PtNi3 (space group P63/mmc, no. 194), point defect Co_Ni, site fraction 1/18
functional: GGA-PBEsol
substitution energy: -0.09 eV

Sc2Hf2Ir3 (space group R-3m, no. 166), point defect Ag_Ir (11-fold site), site fraction 1/21
functional: HSE06
substitution energy: 2.76 eV